{"compound": "monoclinic FrAlPo2", "space_group": "C2/c", "method": "DFT (PBEsol)", "static dielectric constant": 10.2}
{"compound": "Hf2ON2", "space_group": "I4/mmm", "method": "r2SCAN meta-GGA", "electron density of states mass [m_e]": 1.1, "effective density of conduction states at 300 K [per cm³]": 2.7e+19, "distance to the next conduction band [eV]": 0.76, "hole mass [m_e]": 0.64, "hole density of states mass [m_e]": 5.2, "effective density of valence states at 300 K [per cm³]": 2.9e+20}
{"compound": "ThCr2Si2-type PrCo2P2(101) surface", "system": "top layer P, then Co", "method": "r2SCAN meta-GGA", "surface energy [J/m2]": 1.45}
{"compound": "monoclinic KAgFeCl5", "space_group": "C2/c", "method": "r²SCAN+U+rVV10", "electron mass (along b) [m_e]": 19, "electron mass (at 9° from the normal to the ab plane) [m_e]": 22}
{"compound": "monoclinic NaCaPbBiMn6O16", "space_group": "Pm", "method": "r²SCAN+U+rVV10", "shear modulus [GPa]": 51, "Young's modulus [GPa]": 132}
{"compound": "La4Al2O9", "space_group": "P21/c", "system": "La on Al's site, site 4e at 0.15 0.19 0.62", "method": "HSE06 hybrid DFT", "transition level above valence band (+2/0) [eV]": 0.97, "transition level below conduction band (+2/0) [eV]": 4.75, "transition level above valence band (0/-1) [eV]": 5.05, "transition level below conduction band (0/-1) [eV]": 0.66, "transition level above valence band (-1/-2) [eV]": 5.47, "transition level below conduction band (-1/-2) [eV]": 0.25}
{"compound": "tetragonal K3ReH8", "space_group": "I-42m", "method": "r2SCAN meta-GGA", "electron mass (in the ab plane) [m_e]": 2.7, "electron mass (along c) [m_e]": 1.1}
{"compound": "monoclinic Cs2HfI4Br2", "space_group": "C2/m", "method": "r²SCAN+rVV10", "quadrupole coupling size (Hf) [MHz]": 1077, "highest NQR line (Hf) [MHz]": 231, "field gradient Vzz (I) [×10²¹ V/m²]": 25.3, "field gradient's asymmetry (I)": 0.25, "quadrupole coupling size (I) [MHz]": 422, "highest NQR line (I) [MHz]": 125}
{"compound": "monoclinic LaSe2", "space_group": "P21/c", "system": "conduction-band electrons", "method": "HSE06 with spin–orbit coupling", "Seebeck coefficient at 300 K (doping 1e+18 per cm³) [μV/K]": -366, "Seebeck coefficient at 300 K (doping 1e+19 per cm³) [μV/K]": -178, "Seebeck coefficient at 300 K (doping 1e+20 per cm³) [μV/K]": -54}
{"compound": "orthorhombic Sc6Pd5Au", "space_group": "Cmmm", "method": "r2SCAN meta-GGA", "electrons per atom (filled shells, Sc 3d)": 1.8, "band centre from the Fermi level (filled shells, Sc 3d) [eV]": -2.42, "electrons per atom (filled shells, Pd 4d)": 9.3, "band centre from the Fermi level (filled shells, Pd 4d) [eV]": -3.65, "electrons per atom (filled shells, Au 5d)": 9.6, "band centre from the Fermi level (filled shells, Au 5d) [eV]": -5.56}
{"compound": "rhombohedral Mg2CdIO6", "space_group": "R3", "method": "r2SCAN meta-GGA", "distance to the next valence band of its spin [eV]": 1.59}
{"compound": "Y6FeIn2", "space_group": "P-62m", "method": "r2SCAN meta-GGA", "log moment slope with log volume": 0.29, "hydrostatic bulk modulus [GPa]": 54.3}
{"compound": "monoclinic Cd5HgS3Te3", "space_group": "Cm", "system": "-1.6% isotropic strain within the (001) plane", "method": "DFT (PBEsol)", "energy relative to the unstrained cell [meV/atom]": 3.223, "mean in-plane stress, positive in tension [GPa]": -1.029}
{"compound": "tetragonal Rb2NbCl6", "space_group": "I4/mmm", "method": "r²SCAN+rVV10 shifted to the HSE06 gap", "refractive index at long wavelengths": 1.84, "electronic permittivity": 3.37, "refractive index at 589 nm": 1.88, "birefringence at long wavelengths": 0.053, "birefringence at 589 nm": 0.061, "onset of direct absorption at 1 per μm [eV]": 1.81}
{"compound": "tetragonal Co2NiZnN", "space_group": "P4/mmm", "method": "r²SCAN with spin–orbit coupling", "spin magnetisation [T]": 0.69}
{"compound": "hexagonal TlLu4N3", "space_group": "P63/mmc", "method": "r2SCAN meta-GGA", "bulk modulus [GPa]": 133}
{"compound": "orthorhombic CsVO3", "space_group": "Pbcm", "method": "r²SCAN+rVV10", "formation energy [eV/atom]": -2.59}
{"compound": "triclinic Cs2KEuF6", "space_group": "P-1", "method": "HSE06 hybrid DFT", "theoretical least direct gap [eV]": 5.31}
{"compound": "MgCdZn3Te5", "space_group": "R3m", "method": "vdW-DF-cx", "hole mass (harmonic mean over directions) [m_e]": 0.255}
{"compound": "monoclinic Cs4Rb2Ti2O7(101) surface", "space_group": "P21/c", "method": "r2SCAN meta-GGA", "surface ionization energy [eV]": 3.08}
{"compound": "orthorhombic CaNiPdAl5", "space_group": "Imm2", "method": "r2SCAN meta-GGA", "elastic constant (C44) [GPa]": 47.3, "elastic constant (C55) [GPa]": 52.6, "elastic constant (C66) [GPa]": 67.1}
{"compound": "orthorhombic CsSr2BiO5", "space_group": "Immm", "method": "r2SCAN meta-GGA", "formation energy [eV/atom]": -2.11}
{"compound": "orthorhombic ThNbN3", "space_group": "Cmcm", "method": "r2SCAN meta-GGA", "electrons per atom (filled shells, N 2p)": 3.9, "band centre from the valence band top (filled shells, N 2p) [eV]": -3.00}
{"compound": "Pt2ZrSe4", "space_group": "P-3m1", "method": "r²SCAN+rVV10", "density [g/cm³]": 8.55, "energy above competing phases [meV/atom]": 50, "cohesive energy [eV/atom]": 5.00, "states at Fermi level [per eV per atom]": 0.30}